hexagonal CsSrSb (P6₃/mmc, No. 194); PBEsol; density 5.035 g/cc; avg. NN distance r_NN 3.517 Å; length of lattice vector a 5.984 Å; c 7.279 Å; mean bond length between the Cs site and its 14 nearest neighbours 3.867 Å